Calculations on the lithium manganese bromide LiMn3Br8 (R-3m, no. 166) with r2SCAN+U+rVV10 yield a volume scaling exponent of the magnetic moment of 0.06 and a bulk modulus B of 19.7 GPa.
Calculations on Sc2Rh5AuB2 (P4/mbm) with r2SCAN meta-GGA yield a ρλ figure of merit along the worst transport axis of 41.3 ×10⁻¹⁶ Ω m².
Calculations on electrons in zirconium molybdenum oxide ZrMo2O8 (P-3m1, no. 164) with HSE06 + spin-orbit coupling yield a maximum S²σ/τ at 300 K of 14 ×10¹⁰ W/(m K² s), a maximum S²σ/τ at 600 K of 34 ×10¹⁰ W/(m K² s) and a maximum S²σ/τ at 900 K of 51 ×10¹⁰ W/(m K² s).
Calculations on Hf4C3N (Pm-3m) with r2SCAN meta-GGA yield a Drude plasma frequency of 5.06 eV, a √⟨v_F²⟩ of 8.70 ×10⁵ m/s and an interconnect figure of merit ρλ of 16.8 ×10⁻¹⁶ Ω m².
With r2SCAN meta-GGA, we obtain for CaBi4O9 (P2/c) an ω_max of 631 cm-1, a maximum ωLO(Γ) of 631 cm-1, an average phonon frequency of 287 cm-1, a Debye temperature from the mean phonon frequency of 551 K, a maximum phonon gap width Δω_max of 0 cm-1 and a zero-point energy correction of 53.4 meV per atom.
Calculations on CrGeTe3 (0001) [R-3]/AgScSe2 (10-10) [P-3m1] with r2SCAN+rVV10 yield a work per unit area to separate the interface into two free surfaces of 0.27 J/m², a d_min (film–substrate) of 3.66 Å and an interfacial dipole energy of -0.12 eV.
Calculations on a vacancy on the Cd sublattice in Sn2Cd2AsP3 (C2, no. 5) (under the most favorable growth conditions for the defect) with r2SCAN+rVV10 with HSE06 band edges (remark: further charges may be stable) yield a defect formation energy at the valence band maximum (q = 0) of 2.17 eV and a defect formation energy at the valence band maximum (q = -2) of 3.08 eV.
With r2SCAN meta-GGA, we obtain for the zinc sulfide ZnS2 (Pa-3, no. 205) a mean on-site force constant Φii of Zn of 58 N/m and a mean on-site force constant Φii of S of 158 N/m.